Calculated properties

crystal & symmetry & functional & result \\
\hline
NbOI3 & C2 & r²SCAN+rVV10 & elastic constant (C44) 10.7 GPa; elastic constant (C55) 5.9 GPa; elastic constant (C66) 8.9 GPa; elastic constant (C15) 1.8 GPa; elastic constant (C25) 0.3 GPa; elastic constant (C35) -0.9 GPa \\
monoclinic Sn$_2$SF$_2$ & C2/m & r²SCAN+rVV10 & elastic constant (C11) 42.0 GPa; elastic constant (C12) 8.6 GPa; elastic constant (C13) 21.2 GPa; elastic constant (C22) 40.4 GPa; elastic constant (C23) 12.6 GPa; elastic constant (C33) 53.0 GPa \\
In7Se10 & R32 & r²SCAN+rVV10 & elastic constant (C11) 35.0 GPa; elastic constant (C12) 11.4 GPa; elastic constant (C13) 13.6 GPa; elastic constant (C33) 53.8 GPa; elastic constant (C44) 14.0 GPa; elastic constant (C14) -1.7 GPa \\
monoclinic CaLaMnMoO$_6$ & Pc & r²SCAN+U & elastic constant (C46) 0.5 GPa \\
triclinic C$_8$H$_8$BiCl$_3$N$_4$ & P$\bar{1}$ & r²SCAN+rVV10 & elastic constant (C44) 7.5 GPa; elastic constant (C55) 8.1 GPa; elastic constant (C66) 9.0 GPa; elastic constant (C14) -1.7 GPa; elastic constant (C15) -4.4 GPa; elastic constant (C16) -4.2 GPa \\
CaZnOS & Cmc21 & DFT (r2SCAN) & elastic constant (C44) 34.1 GPa; elastic constant (C55) 29.7 GPa; elastic constant (C66) 43.4 GPa \\
monoclinic Zr$_4$Au$_2$In$_5$ & P2/m & DFT (r2SCAN) & elastic constant (C11) 178 GPa; elastic constant (C12) 61.0 GPa; elastic constant (C13) 75.0 GPa; elastic constant (C22) 151 GPa; elastic constant (C23) 74.1 GPa; elastic constant (C33) 192 GPa \\
monoclinic Li$_6$Ge$_2$O$_7$ & P2$_1$/c & DFT (r2SCAN) & elastic constant (C11) 165 GPa; elastic constant (C12) 49.4 GPa; elastic constant (C13) 52.6 GPa; elastic constant (C22) 118 GPa; elastic constant (C23) 56.6 GPa; elastic constant (C33) 146 GPa \\
monoclinic Ta$_2$O$_5$ & C2/m & DFT (r2SCAN) & elastic constant (C44) 21.4 GPa; elastic constant (C55) 53.4 GPa; elastic constant (C66) 39.4 GPa; elastic constant (C15) 74.9 GPa; elastic constant (C25) 18.8 GPa; elastic constant (C35) 55.7 GPa \\
tetragonal Y$_2$Pd$_9$In & P4/mmm & DFT (r2SCAN) & elastic constant (C11) 182 GPa; elastic constant (C12) 123 GPa; elastic constant (C13) 124 GPa; elastic constant (C33) 184 GPa; elastic constant (C44) 74.1 GPa; elastic constant (C66) 68.4 GPa \\
orthorhombic BaO$_2$ & Pnma & DFT (r2SCAN) & elastic constant (C11) 103 GPa; elastic constant (C12) 44.3 GPa; elastic constant (C13) 44.2 GPa; elastic constant (C22) 146 GPa; elastic constant (C23) 36.2 GPa; elastic constant (C33) 105 GPa \\
CoO & R-3m & r²SCAN+U & elastic constant (C11) 292 GPa; elastic constant (C12) 146 GPa; elastic constant (C13) 141 GPa; elastic constant (C33) 301 GPa; elastic constant (C44) 87.3 GPa; elastic constant (C14) 2.1 GPa \\